Simulation summary

WGe2/ZnO(0001) metal-semiconductor junction; r²SCAN; interface energy 1.47 J/m^2
PdSb/3C-SiC(001) metal-semiconductor junction; r²SCAN; interface energy 1.48 J/m^2
NbSn2/4H-SiC(0001) metal-semiconductor junction; r²SCAN; interface energy 1.60 J/m^2
Au3Cu/4H-SiC(000-1) metal-semiconductor junction; r²SCAN; interface energy 1.25 J/m^2